Formula & Space group & System & Method & Result \\
\hline
AlAs$_5$Ga$_4$InP & #25 & - & HSE06 & mean atomic volume 23.4 Å3/atom \\
InAsSe3 & Cmc21 & - & r2SCAN & powder d$_{eff}$ 64.7 pm/V; largest nonlinear optical coefficient d with fundamental and second harmonic polarised in the same direction 102 pm/V; Miller coefficient 0.049 pm/V \\
Al$_2$As$_2$InP & #119 & at 1 GPa & DSH & calculated band-gap energy 2.10 eV \\
NbNiSn & #216 & at 4.5 GPa & r2SCAN & minimum optical phonon frequency ω$_{min}$ at the Γ point (imaginary modes negative) 203.2 cm-1 \\